DFT results

Q: What does PBEsol give for B19 VPt in Pmma, No. 51?
A: The lowest ω$_{opt}$(Γ) (< 0 if imaginary) is 95.40 cm^-1.

Q: What does BEEF-vdW give for In$_{4}$Al$_{3}$As$_{2}$Sb$_{5}$ in R3m, No. 160 (uniaxial strain ε = +3% along [0001])?
A: The lowest ω$_{opt}$(Γ) (< 0 if imaginary) is 22.51 cm^-1.

Q: What does PBEsol give for ZnPbF$_{6}$ in R$\bar{3}$, No. 148 (uniaxial strain ε = +2% along [1$\bar{1}$00])?
A: The lowest ω$_{opt}$(Γ) (< 0 if imaginary) is 101.6 cm^-1.

Task: estimate the PBEsol result for ZrMoCN in P31m, No. 157.
Answer: lowest ω$_{opt}$(Γ) (< 0 if imaginary) 160.9 cm^-1, e-ph resistivity at 300 K (I ∥ ab) 136.7 uOhm cm, ρ$_{ph}$(300 K) along c 123.0 uOhm cm, EPC constant λ 0.986 and electron mean free path λ (300 K) 1.562 nm

Q: What does r2SCAN+D3(BJ) give for Sr$_{3}$Sc$_{2}$Li$_{2}$O$_{5}$Se$_{2}$ in I4/mmm, No. 139?
A: The lowest ω$_{opt}$(Γ) (< 0 if imaginary) is 16.47 cm^-1, the average high-frequency dielectric constant is 4.347, the direction-averaged n(0) is 2.085 and the extraordinary minus ordinary refractive index is 0.002.

Q: What does EAM (force field) give for PdCu$_{5}$ in Cmmm, No. 65?
A: The lowest ω$_{opt}$(Γ) (< 0 if imaginary) is 124.2 cm^-1.

Task: estimate the PET-OMat-S (machine-learned potential) result for La$_{2}$Sn$_{2}$Te in R$\bar{3}$m, No. 166.
Answer: lowest ω$_{opt}$(Γ) (< 0 if imaginary) 70.04 cm^-1

Q: What does PBEsol give for Nb$_{5}$In in P4/mmm, No. 123 ((001) plane strained biaxially by +2.4%)?
A: The lowest ω$_{opt}$(Γ) (< 0 if imaginary) is 91.32 cm^-1.